Simulation summary

According to r2SCAN+rVV10, the triclinic C2H5KN3O3PS2(1-10) surface (#2) (top layer S, then a half-occupied layer of H and HN) has a theoretical gap at face of 3.86 eV.

According to r²SCAN, the monoclinic SrZnV2O7(10-2) surface (#14) (top layer O, then O and O) has a theoretical gap at face of 3.09 eV.